Compound & Symmetry & Theory & Result \\
\hline
Co$_5$Ni & P$\bar{6}$2m, #189 & MEAM (force field) & unit-cell volume (Z = 1) 66.24 Å³ \\
Mn$_2$FeCo & P4mm, #99 & DFT-PBE & conventional cell volume 45.77 Å³; number of atoms in the cell 4 \\
CaNiAl$_3$O$_7$ & Cmme, #67 & PBE+U & cell volume V 603.8 Å³; number of atoms in the cell 48 \\
Co$_7$Si$_{16}$Sb & Fm$\bar{3}$m, #225 & DFT-r2SCAN & cell volume (Z = 4) 1287 Å³ \\
Th2SnN2 & I4/mmm & DFT-r2SCAN & volume of the unit cell 235.3 Å³; number of atoms in the cell 10 \\
GaVO$_4$ & P2/c, #13 & PET-MAD-S 1.6+D3(BJ) (machine-learned potential) & unit cell volume (Z = 2) 114.8 Å³; volume per atom 9.566 Å³ \\
SiC & Cm, #8 & DFT-PBE & unit-cell volume 127.9 Å³; number of formula units Z 6; volume per atom 10.66 Å³ \\
V$_2$C & Pbcn, #60 & DFT-r2SCAN & cell volume 129.5 Å³; number of formula units Z 4; volume per atom 10.79 Å³ \\
Ag$_6$Sn$_5$ & C2/c, #15 & DFT-r2SCAN & conventional cell volume 985.6 Å³; number of atoms in the cell 44; volume per atom 22.40 Å³ \\
ordered Ta$_{0.5}$Nb$_{0.5}$N & Pmm2, #25 & DFT-PBE & unit cell volume (4 atoms) 43.82 Å³ \\
BeHgMgTe$_3$ & Imm2, #44 & GAM & unit-cell volume (12 atoms) 389.2 Å³ \\
BaCu$_2$SnSe$_4$ & Ama2, #40 & r2SCAN+rVV10 & unit cell volume 835.5 Å³; number of atoms in the cell 32 \\